GGA-PBEsol run on PtGe4Se2Te3 in #8 finished: unit cell volume (20 atoms) = 452.6 Å³
r²SCAN run on MgTa3Ru4 in Pmmm finished: unit cell volume (8 atoms) = 123.4 Å³
r²SCAN run on Ti3MgN in #221 finished: unit cell volume = 72.95 Å³, number of atoms in the cell = 5
BLYP+D3 run on CdRb2GeTe4 in #121 finished: unit cell volume = 587.5 Å³, number of atoms in the cell = 16, volume per atom = 36.72 Å³
PET-MAD-S 1.6 (machine-learned potential) run on InNaClI in #123 finished: unit cell volume = 137.6 Å³, number of formula units Z = 1
r²SCAN run on CoZrSi in #11 finished: unit cell volume = 263.7 Å³, number of formula units Z = 6
revPBE run on Al2Ni in #164 finished: unit cell volume (Z = 1) = 42.37 Å³, volume per atom = 14.12 Å³
r²SCAN run on Bi3PbO8 in #5 finished: unit cell volume (Z = 2) = 339.1 Å³, volume per atom = 14.13 Å³
LDA run on InScSi2O7 in #5 finished: unit cell volume (Z = 2) = 253.3 Å³, volume per atom = 11.51 Å³
SevenNet-0 (machine-learned potential) run on Ni2CuSn in Fm-3m finished: unit cell volume (Z = 4) = 212.3 Å³
GGA-PBEsol run on CdZn4S4Se in #8 finished: unit cell volume = 417.4 Å³, number of formula units Z = 2, volume per atom = 20.87 Å³
HSE run on Ca2MnO3 in Immm finished: unit cell volume (Z = 2) = 153.5 Å³
MACE-MPA-0 (machine-learned potential) run on GeBiSbTe4 in #12 finished: unit cell volume = 876.1 Å³, number of atoms in the cell = 28
r²SCAN+U run on MnCoO2 in #31 finished: unit cell volume = 105.6 Å³, number of atoms in the cell = 8
GGA-PBEsol run on ScPt5In2 in I4/mmm finished: unit cell volume = 261.9 Å³, number of formula units Z = 2
PBE+U run on Y2Co2Al2O9 in Pbam finished: unit cell volume = 369.6 Å³, number of atoms in the cell = 30
GFN1-xTB (tight binding) run on GaAl2In3P6 in #8 finished: unit cell volume (Z = 2) = 570.5 Å³
r²SCAN+rVV10 run on NiLaCl in #166 finished: unit cell volume (hexagonal axes) = 445.3 Å³, number of formula units Z = 6, volume per atom = 24.74 Å³
r²SCAN run on SnNi2Tb2 in #71 finished: unit cell volume (Z = 2) = 198.1 Å³, volume per atom = 19.81 Å³
GGA-PBEsol run on Li2SrNb2O7 in I4/mmm finished: unit cell volume = 279.6 Å³, number of formula units Z = 2
HISS+SOC run on HgNaRbF6 in #149 finished: unit cell volume (Z = 1) = 175.7 Å³
GGA-PBE run on Heusler SnRh2Ni finished: unit cell volume = 237.8 Å³, number of atoms in the cell = 16
GGA-PBEsol run on Cu4AgDy in #216 finished: unit cell volume (Z = 4) = 347.4 Å³, volume per atom = 14.48 Å³
r²SCAN+rVV10 run on ZrIn2Se3 in #11 finished: unit cell volume (Z = 2) = 326.3 Å³
vdW-DF-cx run on RhTi3 in #225 (remark: not the ground state) finished: unit cell volume (16 atoms) = 240.8 Å³
PET-OMat-S (machine-learned potential) run on Cu4BN2Cl in P4/mmm finished: unit cell volume (Z = 1) = 98.56 Å³
SevenNet-l3i5 (machine-learned potential) run on B2 TaRu in Pm-3m finished: unit cell volume (2 atoms) = 32.13 Å³
r²SCAN run on Zn2Ni2Co2TiZr in #115 finished: unit cell volume = 102.8 Å³, number of formula units Z = 1
HSE run on CuMoTi6 in #47 finished: unit cell volume = 129.0 Å³, number of atoms in the cell = 8, volume per atom = 16.12 Å³
r²SCAN run on Sc6O in #162 finished: unit cell volume = 146.3 Å³, number of formula units Z = 1
r²SCAN run on D019 YAl3 in P63/mmc finished: unit cell volume (Z = 2) = 156.5 Å³
r²SCAN run on ZnZrY2 in #99 finished: unit cell volume (4 atoms) = 102.2 Å³, volume per atom = 25.54 Å³